compound & space group & theory & remark & result \\
\hline
In4NP2As & P3m1, no. 156 & PBEsol & - & unit cell volume 187.2 Å³; number of formula units Z 1 \\
Be15SnTe8S8 & C2, no. 5 & r²SCANh & - & unit cell volume (64 atoms) 1211 Å³ \\
Ca2Nb4IrPt3 intermetallic & Amm2, no. 38 & PET-OMAD-S (machine-learned potential) & doubtful: it relaxed to a cell whose proportions differ from the given one's by over 8% & volume of the unit cell (Z = 2) 414.2 Å³; volume per atom 20.71 Å³ \\
Tl2Ce2NpS6 (thallium cerium neptunium sulfide) & C2/m, no. 12 & r²SCAN+rVV10 & - & unit-cell volume (Z = 2) 651.9 Å³; volume per atom 29.63 Å³ \\
Rb2MgIBr3 & Immm, no. 71 & HSE06 & - & cell volume 534.1 Å³; number of formula units Z 2 \\
Ca2Ni2ZnPb6 intermetallic & Cmcm, no. 63 & PBE & - & unit cell volume (Z = 4) 1164 Å³ \\
silicon carbide (SiC) & P3m1, no. 156 & GFN1-xTB (tight binding) & doubtful: it relaxed to a cell whose proportions differ from the given one's by over 8% & volume of the unit cell (12 atoms) 144.4 Å³ \\
AlB3P3As & Pm, no. 6 & PBEsol & - & conventional cell volume 113.3 Å³; number of formula units Z 1; volume per atom 14.16 Å³ \\
ThRuAlH2 & P63/mmc & r2SCAN & - & unit cell volume (Z = 2) 136.4 Å³ \\
Zr4C3N & Pm-3m, no. 221 & PBE & - & conventional cell volume (8 atoms) 102.7 Å³; volume per atom 12.83 Å³ \\
NbTi intermetallic & Cmmm, no. 65 & PBEsol & - & unit-cell volume 67.58 Å³; number of formula units Z 2 \\
gamma-magnesium hydride & - & PBE & - & cell volume V 120.1 Å³; number of atoms in the cell 12 \\
Na2US3 & C2/m & r2SCAN & - & unit-cell volume 556.0 Å³; number of formula units Z 4 \\
BZO (BaZrO3) & R-3, no. 148 & r2SCAN & - & cell volume (hexagonal axes) 491.7 Å³; number of formula units Z 6 \\
TaPtS4 (tantalum platinum sulfide) & P2/m, no. 10 & PBE+D3(BJ) & - & cell volume (Z = 1) 114.8 Å³ \\
K2NiSb2 (potassium nickel antimonide) & Cmcm, no. 63 & r²SCAN+rVV10 & - & cell volume V (20 atoms) 606.8 Å³; volume per atom 30.34 Å³ \\
CaAg3Au2 intermetallic & C2/m, no. 12 & r2SCAN & - & unit cell volume 479.8 Å³; number of formula units Z 4 \\
SbB3P2As2 & P3m1 & LDA & - & volume of the unit cell (Z = 1) 120.9 Å³ \\
AsVS2Se2 & P3m1, no. 156 & PBE+D3(BJ) & - & cell volume V (Z = 1) 116.0 Å³; volume per atom 19.34 Å³ \\
CuCoMn3O6 (copper cobalt manganese oxide) & R-3c, no. 167 & PBE+U & - & volume of the unit cell (hexagonal axes) 774.8 Å³; number of formula units Z 6 \\
Hf3Au2 intermetallic & I4/mmm, no. 139 & mBEEF & - & cell volume 193.1 Å³; number of atoms in the cell 10 \\
Rb2Ti2O5 & C2/m & r2SCAN & - & volume of the conventional unit cell 688.7 Å³; number of formula units Z 4 \\
La6Sb3AsSe2 & C2/m, no. 12 & r²SCAN+rVV10 & - & volume of the conventional unit cell (24 atoms) 758.6 Å³ \\
barium arsenide (Ba3As2) & P-3m1, no. 164 & PBEsol & - & unit cell volume 182.7 Å³; number of formula units Z 1 \\
Ba3Al2HfO8 & Cm & PBEsol & - & volume of the unit cell 369.1 Å³; number of formula units Z 2 \\
MnCuAl2 intermetallic & P4/mmm, no. 123 & r2SCAN & - & unit cell volume (Z = 1) 53.32 Å³ \\
AgBaNdTe3 (silver barium neodymium telluride) & Cmcm, no. 63 & PBE & - & cell volume 819.8 Å³; number of atoms in the cell 24 \\
TaNbO5 & Cc & r²SCANh & - & volume of the conventional unit cell (Z = 4) 334.0 Å³; volume per atom 11.93 Å³ \\
Na2SO4 & I-42m & r2SCAN & - & volume of the unit cell (Z = 2) 222.7 Å³ \\
MoPt3 & Pmmn & MACE-MPA-0 (machine-learned potential) & - & conventional cell volume 122.7 Å³; number of formula units Z 2 \\
BPI3Br3 & Pnma, no. 62 & r²SCAN+rVV10 & - & unit cell volume 1062 Å³; number of atoms in the cell 32 \\
NaSc2NbO6 & R3 & PBEsol & - & unit cell volume (hexagonal axes, Z = 3) 360.3 Å³; volume per atom 12.01 Å³ \\